{"compound": "Ni₂₇O₃₀Os₂", "space_group": "P1̄, triclinic", "system": "(001)-oriented surface, on: cation", "method": "r2SCAN+U", "adsorption energy of CO on a metal or metalloid ion [eV]": -3.59}
{"compound": "Fe₇O₁₅Ti₃", "space_group": "P1̄, triclinic", "system": "(001)-oriented surface, on: cation", "method": "r2SCAN+U", "adsorption energy of CO on a metal or metalloid ion [eV]": -0.53}